Simulation summary

| Compound | Symmetry | Theory | Result |
|---|---|---|---|
| anosovite-type Ta3N5 | - | MS2 | cell volume (Z = 4) 406.4 Å³ |
| Sr2Au3Sn6 | P-62m, No. 189 | r²SCAN | cell volume 297.6 Å³; number of atoms in the cell 11 |
| antifluorite Li2Se | - | r²SCAN | cell volume 214.0 Å³; number of atoms in the cell 12; volume per atom 17.83 Å³ |
| Ru3HgSiGe | I4/mmm, No. 139 | r²SCAN | cell volume 342.9 Å³; number of atoms in the cell 24 |
| BaAgSn3 | I4mm, No. 107 | GGA-PBEsol | cell volume 280.0 Å³; number of formula units Z 2 |
| CaPt2InSi | P4/nmm, No. 129 | r²SCAN | cell volume 194.9 Å³; number of atoms in the cell 10 |
| Hf2SiGe | Amm2 | r²SCAN | cell volume 139.5 Å³; number of formula units Z 2; volume per atom 17.44 Å³ |
| AgCu2Al | F-43m, No. 216 | GGA-PBE | cell volume 227.1 Å³; number of atoms in the cell 16 |
| antiperovskite Li3OI | - | GGA-PBEsol | cell volume (5 atoms) 69.10 Å³ |
| β-Si3N4 | P63/m, No. 176 | HSE | cell volume 145.2 Å³; number of formula units Z 2; volume per atom 10.37 Å³ |
| Co4Hf2SiGe3 | Amm2, No. 38 | HSE | cell volume 276.0 Å³; number of formula units Z 2; volume per atom 13.80 Å³ |
| Zr2TaC3 | Immm, No. 71 | GGA-PBE | cell volume (12 atoms) 148.1 Å³; volume per atom 12.34 Å³ |
| BaZnGa | P6/mmm, No. 191 | r²SCAN | cell volume 172.3 Å³; number of atoms in the cell 6 |
| Ca3YZn4 | P4/mmm | r²SCAN | cell volume (8 atoms) 191.4 Å³ |
| Cu3Mg2SbO6 | R-3c, No. 167 | r2SCAN+rVV10 | cell volume (hexagonal axes) 843.8 Å³; number of formula units Z 6 |
| Sn3Si5 | R3m, No. 160 | MS1 | cell volume (hexagonal axes) 611.3 Å³; number of formula units Z 3 |
| NbCo | P2/m | GGA-PBEsol | cell volume (Z = 3) 81.89 Å³; volume per atom 13.65 Å³ |
| W3Hf2Ta3C8 | P2/m, No. 10 | r²SCAN | cell volume (16 atoms) 177.3 Å³; volume per atom 11.08 Å³ |
| Ir4As4TeS3 | R3 | r²SCAN | cell volume (hexagonal axes) 625.0 Å³; number of formula units Z 3 |
| TlGeTe2 | P21/c, No. 14 | r2SCAN+rVV10 | cell volume (Z = 4) 566.9 Å³ |
| SrCaBi3 | C2/c, No. 15 | r²SCAN | cell volume (Z = 4) 682.2 Å³; volume per atom 34.11 Å³ |
| Ba2SbGeAs | P21/m, No. 11 | PET-OMat-S (machine-learned potential) | cell volume (Z = 2) 353.2 Å³ |
| ScZr2SnC | P4/mmm, No. 123 | r²SCAN | cell volume (5 atoms) 93.85 Å³ |
| In3VO4 | Imm2, No. 44 | r²SCAN | cell volume (Z = 2) 297.0 Å³; volume per atom 18.56 Å³ |